First-principles data

Mn5Ga3 (No. 123) by r2SCAN → density 7.16 g/cm³, atomization energy per atom 3.27 eV atom⁻¹, density of states at the Fermi level 0.57 per eV per atom
ZnTe(110)–Dy interface by r2SCAN with HSE06 band edges (remark: this method failed a lab check: a barrier's change between two contacts on one III–V crystal; this method failed a lab check: a barrier's change between two nitrides or other such compounds on Si or Ge; 4f levels left out) → Schottky barrier to the conduction band 0.53 eV, Schottky barrier to the valence band 1.43 eV
IrCuGa3 (No. 12) by r2SCAN → calculated E_gap 0.00 eV
C12H11Cl3CoN6 (No. 2), at 1 GPa by optB86b-vdW → largest atomic spin magnetic moment 2.401 μ_B
NaLaO2 (No. 160) by HSE06+BSE (remark: doubtful) → binding energy of the first direct exciton 0.642 eV, spectral position of the lowest-energy bright exciton 4.756 eV, refractive index at λ = 589 nm from the Bethe–Salpeter equation 2.039
Sc4AsPSe2 (No. 10) by r2SCAN → spectral width of the hyperbolic regime 0.00 eV, mean ε2 over 800–2500 nm (interband only, no Drude term) 4.2
SrCa2Pt7B2 (No. 166) by r2SCAN → spectral width of the hyperbolic regime 0.00 eV, mean ε2 over 800–2500 nm (interband only, no Drude term) 45
Cmc21 Ag2GeS3(100) on I41/amd LuVO4(100) by r2SCAN+rVV10 with HSE06 band edges → hole barrier from Ag2GeS3 into LuVO4 2.88 eV, electron barrier from LuVO4 into Ag2GeS3 0.08 eV
La5Si3O (No. 140) by r2SCAN → J_s 0.051 T, electron spin polarisation at ε_F 48 %
YSe3 (No. 63) by r2SCAN+rVV10 → unscreened Drude plasma frequency ħω_p 6.69 eV, minimum unscreened plasma energy over polarizations 0.47 eV, lowest plasmon energy 8.00 eV, plasmonic quality factor −ε_1/ε_2 at 633 nm 3.5, solar absorptance of an opaque sample 37 %
La(111)/SrHfO3(001) (orthorhombic perovskite type) stack by r2SCAN+rVV10 → interlayer distance at the interface 1.65 Å
amorphous Hf0.7Ga0.3O1.85 deposited on monolayer MoS2 by r2SCAN with hybrid band edges (remark: a learned potential made the glass; this method failed its lab check) → electron barrier from MoS2 into Hf0.7Ga0.3O1.85 1.877 eV, hole barrier from MoS2 into Hf0.7Ga0.3O1.85 2.002 eV
Ca2Au (No. 64), +1% uniaxial strain along [100] by rMS-RPBEl → volume per atom 36.1 Å3/atom
RbKPdC2 (No. 156) by HSE06 → unit-cell edge length a 5.296 Å, unit-cell parameter c 5.278 Å, density 3.304 g/cm³, mean nearest-neighbor separation 2.145 Å
YbMnGe (No. 62) by r2SCAN → Re(ε) at 633 nm 9.5, imaginary dielectric function ε_2(633 nm) 20
NaPbInCl6 (P-31c) by r2SCAN shifted to the HSE06 gap + spin-orbit coupling → E_onset (direct absorption, α = 1/μm) 3.86 eV, calculated blueshift of the absorption onset from the bandgap 0.04 eV, E_onset (direct absorption, α = 10/μm) 4.02 eV, absorption coefficient at 589 nm from direct transitions 0.00 per μm, maximum theoretical PV efficiency for a 0.5-micrometer-thick absorber (direct absorption only) 0.1 %
KSnSb (No. 186) by r2SCAN+rVV10 → κ_L along a at 300 K (BTE, r2SCAN) 2.79 W/(m·K), κ_lat,b (300 K, BTE, r2SCAN) 2.79 W/(m·K), phonon thermal conductivity along the c axis at 300 K from r2SCAN Boltzmann transport calculations 1.62 W/(m·K), phonon mean free path at 50% cumulative lattice thermal conductivity at 300 K (BTE, r2SCAN) 35.2 nm, Tr(κ_L)/3 of the isotopically pure material at 300 K (BTE, r2SCAN functional) 2.42 W/(m·K), r2SCAN BTE 4ph share of heat-carrying phonon scattering at T = 300 K 16.9 %
Ba2YCr2F11 (P32) by HSE06 → largest absolute integrated magnetization in any Cr atomic sphere 3.09 μ_B
Hf0.857Cr0.143Se2 (No. 164), random substitutional alloy by r2SCAN+rVV10 → volume per atom 24.4 Å3/atom
Mg2AsN3 (No. 36), H_i by DD-RSH-CAM → trap level E_t − E_v (+1/-1) 3.89 eV, trap depth E_c − E_t (+1/-1) 1.06 eV
TiNb2Si2 (100) (No. 127), 10.0 Å film by r2SCAN+SOC → electronic density of states near the Fermi level (within about 0.2 eV) 0.733 states/eV per atom
BaPt2GeBi (No. 11) by r2SCAN → optical absorption per unit volume of a small spherical particle in water between 400 and 700 nm 20 μm²/μm³, optical absorption per unit volume of a small spherical particle in water between 700 and 1350 nm 6.2 μm²/μm³
Sr2Bi2O5 (Pnma) by r2SCAN → bulk modulus 50 GPa
Ti3WNi2 (P4/mmm) by r2SCAN → Drude plasma energy ħΩ_p 4.41 eV, RMS Fermi velocity 3.16 ×10⁵ m/s, bulk resistivity × electron mean free path 8.55 ×10⁻¹⁶ Ω m², smallest principal plasma frequency 3.72 eV, maximum plasma frequency 4.72 eV, best-axis ρλ 7.03 ×10⁻¹⁶ Ω m²